Simulation summary

Ti4NiCu (P4/mmm)
functional: GGA-PBEsol
energy of formation: -0.2 eV per atom

YTa3Se6 (P6322)
functional: HSE
calculated least direct gap: 1.25 eV
calculated band gap with spin-orbit coupling: 0.64 eV
calculated least direct gap with spin-orbit coupling: 0.95 eV

C12H12F5NO4Ti (#2)
functional: r2SCAN+rVV10
nearest neighbours (H–C): 1.09 Å
nearest neighbours (C–O): 1.31 Å
nearest neighbours (C–F): 1.34 Å
nearest neighbours (N–C): 1.47 Å
nearest neighbours (Ti–O): 1.84 Å

LaYCuZn (F-43m)
functional: r²SCAN
energy of formation: -0.2 eV per atom

TaCu2 (Fmmm)
functional: GGA-PBEsol
remark: doubtful: it relaxed to a cell whose proportions differ from the given one's by over 8%
volume: 13 Å³ per atom

hexagonal YbCu5 (P6/mmm)
functional: r²SCAN
absorption of a small sphere in water (400 to 700 nm): 25 μm²/μm³
absorption of a small sphere in water (700 to 1350 nm): 2.8 μm²/μm³

EuZn2Ge2 (#129)
functional: r²SCAN
rms displacement along one axis at 0 K (Eu): 0.039 Å
rms displacement along one axis at 0 K (Zn): 0.048 Å
rms displacement along one axis at 0 K (Ge): 0.044 Å

YInCO (#166)
functional: SCAN+rVV10
volume: 16 Å³ per atom

Laves phase RbBi2, (311)-oriented surface
functional: r2SCAN+rVV10
work function: 3.2 eV

cristobalite-type boron arsenate, F-on-O substitution, in the growth environment that most promotes this defect
functional: r2SCAN with HSE06 band edges
remark: further charges may be stable
formation energy with Fermi level at valence band top (charge +1): -2.11 eV
formation energy with Fermi level at valence band top (charge 0): 1.90 eV
formation energy with Fermi level at valence band top (charge -1): 5.78 eV

Zr3TiBi2Sb2 (#156)
functional: HSE
lowest optical phonon at the zone centre (negative if imaginary): 69.87 cm⁻¹

NbIr3 (#221)
functional: LDA
energy of formation: -0.6 eV per atom

Cr3Rh7 (#12)
functional: r²SCAN
bulk modulus: 224 GPa

Ta3Ni (#223)
functional: PBEsol+DMFT
largest lasting moment of a d shell in the paramagnet: 0.051 μB
largest instantaneous moment of a d shell: 1.092 μB
mass enhancement of the quasiparticles: 1.074

orthorhombic stannous sulfide (#62)
functional: r²SCAN
rms displacement along one axis (S, 0 K): 5.6 pm
rms displacement along one axis (S, 300 K): 11.6 pm
rms displacement along one axis (Sn, 0 K): 4.4 pm
rms displacement along one axis (Sn, 300 K): 12.2 pm

BaCa2AgF8 (#2)
functional: HSE
calculated band gap: 3.0 eV

Cr6RuPd (#200)
functional: PET-OMat-S (machine-learned potential)
energy of formation: 0.2 eV per atom

V2Ru3 (#139)
functional: GGA-PBEsol
lowest optical phonon at the zone centre (negative if imaginary): 91.76 cm⁻¹

ZrV4S8 (#194)
functional: r²SCAN
nearest neighbours (V–S): 2.33 Å
nearest neighbours (Zr–S): 2.55 Å

La10Se19 (#86), Cl-on-Se substitution, under growth conditions most conducive to the defect, on the 2a site at (0.25, 0.25, 0.25)
functional: r2SCAN+rVV10 with HSE06 band edges
formation energy with Fermi level at valence band top (charge +1): -0.25 eV
formation energy with Fermi level at valence band top (charge 0): 0.79 eV

Cr4SiB4 (#71)
functional: r²SCAN
energy of formation: -0.4 eV per atom

Cs2Ga6Ge3Te14 (#164)
functional: HSE
calculated band gap: 1.0 eV

Ba2InGa4Ge3 (#115)
functional: r²SCAN
plasma frequency: 4.51 eV
rms Fermi velocity: 8.51 ×10⁵ m/s
resistivity times mean free path: 22.6 ×10⁻¹⁶ Ω m²
lowest plasma frequency: 0.89 eV
highest plasma frequency: 5.49 eV
resistivity times mean free path along best axis: 15.5 ×10⁻¹⁶ Ω m²

HfZr2Zn3 (#123), (110)-oriented surface, 9.3 Å thick layer
functional: HSE
density of states within about 0.2 eV of the Fermi level: 0.503 states/eV per atom

VW (P4/nmm)
functional: GGA-PBEsol
resistivity at 300 K: 7 μΩ cm

ZnPCl (#194), (20-21)-oriented surface
functional: r²SCAN
surface energy: 0.5 J/m²

Y3B2 (#11)
functional: r²SCAN
density: 4.74 g/cm³
energy above competing phases: 37 meV/atom
cohesive energy: 5.29 eV/atom
states at Fermi level: 0.51 per eV per atom

C18H42N4O4 (#2)
functional: r2SCAN+rVV10
nearest neighbours (H–O): 0.98 Å
nearest neighbours (H–N): 1.01 Å
nearest neighbours (C–H): 1.09 Å
nearest neighbours (C–O): 1.27 Å

Ba2Ag3Ga (#44)
functional: r2SCAN+rVV10
shear modulus: 13 GPa
Young's modulus: 35 GPa

CrRhPt2 (#123)
functional: r2SCAN + SOC
spin magnetisation: 0.48 T

V4SiSe4S4 (#216)
functional: r²SCAN
mean electron mass: 1.20 electron masses

Ba2NbF8 (#8)
functional: r²SCAN
energy above hull: 55 meV/atom
cohesive energy: 5.39 eV/atom
density: 5.08 g/cm³